Calculated properties

## non-crystalline W$_{80}$Si$_{20}$ (at.%)
r²SCAN results
remark: a learned potential made the glass; this method failed its lab check
total thermal conductivity (100 K): 1.94 W/(m K)
total thermal conductivity (150 K): 2.74 W/(m K)
total thermal conductivity (200 K): 3.52 W/(m K)
total thermal conductivity (250 K): 4.28 W/(m K)
total thermal conductivity (400 K): 6.56 W/(m K)
total thermal conductivity (500 K): 8.11 W/(m K)

## Ba$_{2}$GeTe$_{2}$Se$_{2}$ [P2$_{1}$/m, monoclinic], electrons in the conduction band
r2SCAN + spin-orbit coupling results
remark: The undoped crystal's own electrons and holes change the coefficient by 10 μV/K or more up to 10¹⁸ per cm³ at 900 K, and the second set's often at heavier doping and lower temperature too. Those values hang on the gap, and on giving electrons and holes the same relaxation time. r2SCAN usually makes a gap too narrow. HSE06 gives these bands a gap of 1.42 eV
Seebeck coefficient at 900 K (doping 1e+18 per cm³): -595 μV/K
Seebeck coefficient at 900 K (doping 1e+19 per cm³): -442 μV/K
Seebeck coefficient at 900 K (doping 1e+20 per cm³): -247 μV/K
Seebeck coefficient at 900 K (doping 1e+21 per cm³): -83 μV/K

## Ca-Zn-In compound Ca$_{2}$Zn$_{2}$In [C2/m, monoclinic]
r²SCAN results
electrons per atom (filled shells, Zn 3d): 10
band centre from the Fermi level (filled shells, Zn 3d): -7.34 eV
electrons per atom (filled shells, In 5s): 1.6
band centre from the Fermi level (filled shells, In 5s): -5.45 eV
electrons per atom (filled shells, In 5p): 3.4
band centre from the Fermi level (filled shells, In 5p): -2.04 eV

## Ti-Mn-Au compound Ti$_{3}$Mn$_{2}$Au [P4/mmm, tetragonal]
r²SCAN results
shear modulus: 45.1 GPa
Young's modulus: 115 GPa
Poisson ratio: 0.28
density: 8.10 g/cm³
hydrostatic bulk modulus: 86.4 GPa
universal anisotropy index: 0.87